Computed values

SrNiAl4Si2 (P4/mmm) was studied in r2SCAN, where its unsigned quadrupole coupling constant (QCC) of Al equals 9.00 MHz, its frequency of the uppermost Al NQR line equals 2.51 MHz, its electric field gradient V_zz at Si equals 2.26 ×10²¹ V/m² and its asymmetry parameter of the electric field gradient at Si equals 0.00.

Within r²SCAN+rVV10, TiNb2Sb (No. 131) is found to have a magnetic moment of 0.00 Bohr magnetons per atom.